Calculated properties

Q: What does r2SCAN give for Au3In2Bi [R-3m, no. 166]?
A: The density is 12.05 g/cm³, the cohesive energy is 3.07 eV/atom and the states at Fermi level is 0.32 per eV per atom.